DFT results

Q: What does r2SCAN, with independent particles give for SnAlPd₄Mg₂ (#166)?
A: The film's extinction coefficient k at 248 nm is 1.95 and the film's refractive index n at 248 nm is 1.67.